First-principles data

C14 Laves phase ScRe2, (0001) surface plane, terminated by half a layer of Re over Sc by r²SCAN -> tensile surface stress averaged over directions 2.5 N/m
tetragonal Au2Be intermetallic (I4/mmm, no. 139), (103) surface plane, terminated by Au over Be by r²SCAN -> tensile surface stress averaged over directions 3.4 N/m
monoclinic Cu2CdGeSe2S2 (C2, no. 5), (001) surface plane, terminated by half a layer of Cd over Se by r²SCAN -> tensile surface stress averaged over directions 1.0 N/m
hexagonal Mg3Au intermetallic (P63/mmc, no. 194), (0001) surface plane, terminated by Mg over MgAu by r²SCAN -> tensile surface stress averaged over directions 1.4 N/m